When TaV3P2 in I4mm is calculated with DFT (LDA), the cell volume is 155.1 Å³ and the number of atoms in the cell is 12.

When NdRu2Ir2B4 in P-4 is calculated with r²SCAN+rVV10, the cell volume is 226.8 Å³, the number of atoms in the cell is 18 and the volume per atom is 12.60 Å³.

We ran DFT (r2SCAN) on CuSb2 in Pnnm and found that its cell volume is 138.7 Å³ and its number of formula units Z is 2.

We ran DFT-PBEsol on La2Ru3Ni in R-3m and found that its cell volume (hexagonal axes) is 317.5 Å³ and its number of formula units Z is 3.

We ran PET-OMAD-S (machine-learned potential) on Zr3PtN in Cmcm and found that its cell volume is 333.4 Å³, its number of formula units Z is 4 and its volume per atom is 16.67 Å³.

When CaPdCu in Imma is calculated with optB88-vdW, the cell volume is 218.0 Å³ and the number of formula units Z is 4.

We ran SevenNet-0+D3(BJ) (machine-learned potential) on NaLiTaNbO6 in Cm and found that its cell volume is 309.8 Å³ and its number of formula units Z is 2.

We ran revPBE+D3 on ZnAl2O4 spinel and found that its cell volume (56 atoms) is 534.2 Å³.